crystal	space group	method	result
orthorhombic As4Pt4Sr3	#71	DFT (r2SCAN)	nearest neighbours (Pt–As) 2.44 Å; nearest neighbours (Sr–Pt) 3.19 Å; nearest neighbours (Sr–As) 3.28 Å
triclinic O7P2Te	#2	DFT (r2SCAN)	nearest neighbours (P–O) 1.48 Å; nearest neighbours (Te–O) 1.97 Å
C16H11NOS2	P-1	r2SCAN+rVV10	nearest neighbours (C–H) 1.08 Å; nearest neighbours (C–O) 1.21 Å; nearest neighbours (C–N) 1.33 Å; nearest neighbours (C–C) 1.37 Å; nearest neighbours (N–S) 1.63 Å; nearest neighbours (C–S) 1.71 Å
Sr3Ag2Sn4	C2/m	DFT (r2SCAN)	nearest neighbours (Ag–Sn) 2.69 Å; nearest neighbours (Sr–Ag) 3.52 Å; nearest neighbours (Sr–Sn) 3.53 Å